Simulation summary

1. monoclinic La<sub>2</sub>Ti<sub>2</sub>O<sub>7</sub>, La self-interstitial: HSE emission bandwidth at 300 K for hole capture by a center of charge +2 0.70 eV
2. SrGa<sub>2</sub>As<sub>2</sub>O<sub>7</sub> in R32, Er substituting for Sr: r2SCAN with HSE06 band edges (remark: The perfect crystal gains by a distortion that a defect or a carrier set off in another calculation, so it is probably unstable at 0 K, and these numbers are for the undistorted form) emission bandwidth at 300 K for hole capture by a center of charge 0 0.84 eV
3. ordered Mg<sub>0.8</sub>Cd<sub>0.2</sub>S in I-4m2, Li substituting for Cd: r2SCAN with HSE06 band edges luminescence band width at 300 K for capture of an electron by the defect with charge 0 0.50 eV
4. BaCuSi2P3 in P21/m, Ge on P's site, site 4f at 0.38 0.55 0.25: r2SCAN with HSE06 band edges (remark: further charges may be stable) luminescence band width at 300 K for capture of an electron by the defect with charge 0 0.25 eV
5. ordered SrSe<sub>0.75</sub>S<sub>0.25</sub> in R-3m, N substituting for Se, Wyckoff 6c, x = 0, y = 0, z = 0.25: r2SCAN+rVV10 with HSE06 band edges luminescence band width at 300 K for capture of an electron by the defect with charge 0 0.46 eV
6. wurtzite AlN in P6<sub>3</sub>mc, Ag substituting for Al: DD-RSH-CAM luminescence band width at 300 K for capture of an electron by the defect with charge -1 0.54 eV
7. Sr<sub>3</sub>Al<sub>2</sub>P<sub>4</sub> in C2/c, Al self-interstitial: r2SCAN with HSE06 band edges emission bandwidth at 300 K for hole capture by a center of charge +2 0.33 eV
8. Cu<sub>3</sub>NbSe<sub>2</sub>S<sub>2</sub> in Cmm2, S vacancy defect: r2SCAN with HSE06 band edges luminescence band width at 300 K for capture of an electron by the defect with charge +1 0.33 eV
9. Ba6SrZr(BO3)6 in R-3, Ni on Zr's site: r2SCAN with HSE06 band edges (remark: further charges may be stable) luminescence band width at 300 K for capture of an electron by the defect with charge -1 0.71 eV
10. rock-salt BaS in Fm-3m, P on S's site: r2SCAN+rVV10 with HSE06 band edges (remark: further charges may be stable) emission bandwidth at 300 K for hole capture by a center of charge -1 0.38 eV
11. scheelite HfGeO<sub>4</sub>, Al substituting for Ge: HSE luminescence band width at 300 K for capture of an electron by the defect with charge 0 0.74 eV
12. Ba6Te3SeS2 in C2/m, N on S's site: r2SCAN+rVV10 with HSE06 band edges emission bandwidth at 300 K for hole capture by a center of charge -1 0.41 eV
13. CsTbZnSe<sub>3</sub> in Cmcm, Se vacancy defect, 8f lattice site located at 0, 0.38, 0.56: r2SCAN+rVV10 with HSE06 band edges (remark: further charges may be stable) luminescence band width at 300 K for capture of an electron by the defect with charge +1 0.48 eV
14. SrMg<sub>3</sub>TiN<sub>4</sub> in I4<sub>1</sub>/a, Nb substituting for Ti: r2SCAN with HSE06 band edges emission bandwidth at 300 K for hole capture by a center of charge 0 0.59 eV
15. rutile TiO<sub>2</sub> in P4<sub>2</sub>/mnm, N substituting for O: r2SCAN with HSE06 band edges (remark: further charges may be stable) luminescence band width at 300 K for capture of an electron by the defect with charge 0 0.65 eV
16. R-Nb<sub>2</sub>O<sub>5</sub>, W substituting for Nb: HSE (remark: further charges may be stable) emission bandwidth at 300 K for hole capture by a center of charge 0 0.71 eV
17. Y<sub>2</sub>WO<sub>6</sub> in P2<sub>1</sub>2<sub>1</sub>2<sub>1</sub>, F substituting for O, 4a site at (0.08, 0.84, 0.03): r2SCAN with HSE06 band edges emission bandwidth at 300 K for hole capture by a center of charge 0 0.69 eV
18. BaV<sub>2</sub>O<sub>6</sub> in C222, O vacancy defect, Wyckoff position 8l (0.17, 0.0, 0.7): r2SCAN with HSE06 band edges (remark: further charges may be stable) emission bandwidth at 300 K for hole capture by a center of charge +1 0.73 eV
19. beta-Si<sub>3</sub>N<sub>4</sub>, O in an interstitial position: r2SCAN with HSE06 band edges luminescence band width at 300 K for capture of an electron by the defect with charge -1 0.93 eV
20. Te<sub>2</sub>SO<sub>7</sub> in Pmn2<sub>1</sub>, Cl substituting for O, Wyckoff position 4b at (0.24, 0.91, 0.87): r2SCAN+rVV10 with HSE06 band edges emission bandwidth at 300 K for hole capture by a center of charge 0 0.75 eV
21. Nb2OF8 in P2/c, F vacancy, site 4g at 0.46 0.1 0.08: r2SCAN+rVV10 with HSE06 band edges emission bandwidth at 300 K for hole capture by a center of charge 0 0.56 eV
22. YVO<sub>4</sub> in I4<sub>1</sub>/amd, vanadium self-interstitial: HSE (remark: further charges may be stable) luminescence band width at 300 K for capture of an electron by the defect with charge +3 0.57 eV
23. rutile SnO2 in P42/mnm, Mo on Sn's site: r2SCAN with HSE06 band edges (remark: further charges may be stable) emission bandwidth at 300 K for hole capture by a center of charge +1 0.60 eV
24. orthorhombic BiSbSe<sub>3</sub>, Sn substituting for Sb: r2SCAN+rVV10 with HSE06 band edges (remark: further charges may be stable) luminescence band width at 300 K for capture of an electron by the defect with charge 0 0.33 eV